According to r2SCAN, CaIrO₃F [P2₁/c] has a formation energy of -2.02 eV per atom. At the HSE06 with spin–orbit coupling level, electrons in Bi₄MgO₈ [P-1] shows a S at carrier concentration 1e+18 cm⁻³ and T = 900 K of -666 uV/K, a S at carrier concentration 1e+19 cm⁻³ and T = 900 K of -468 uV/K, a S at carrier concentration 1e+20 cm⁻³ and T = 900 K of -273 uV/K and a S at carrier concentration 1e+21 cm⁻³ and T = 900 K of -101 uV/K. At the r2SCAN level, La₂PtAuAl₆ [P4mm] shows a reflectivity (450 nm) of 52 %, a reflectivity (550 nm) of 55 %, a reflectivity (633 nm) of 59 % and a reflectivity (650 nm) of 59 %. According to r2SCAN, Zr₂PtAuAl₂ [P-6m2] has an optical absorption per unit volume of a small spherical particle in water between 400 and 700 nm of 15 μm²/μm³ and an optical absorption per unit volume of a small spherical particle in water between 700 and 1350 nm of 5.7 μm²/μm³. According to r2SCAN with HSE06 band edges, Mg at the Cu position (Mg_Cu) in Cu₂Al₂SeS₃ [C2] (in the growth that favours it most) has an E_form at the VBM (q = +1) of -0.58 eV, an E_form at the VBM (q = 0) of 2.13 eV and an E_form at the VBM (q = -1) of 4.21 eV. At the r2SCAN level, TaNb6Pt [Amm2] shows a formation energy of -0.23 eV per atom. At the r2SCAN level, Ba₂SnTe₃ [P-3m1] shows a unit-cell edge length a of 4.843 angstrom and a lattice parameter c of 11.88 angstrom. At the r2SCAN+rVV10 level, amorphous Ge–Te–S (8 at.% Ge, 60 at.% Te and 32 at.% S) (remark: a learned potential made the glass) shows a harmonic vibrational heat capacity per unit mass at 500 K of 0.263 J/g·K and a harmonic vibrational heat capacity per unit mass at 600 K of 0.265 J/g·K.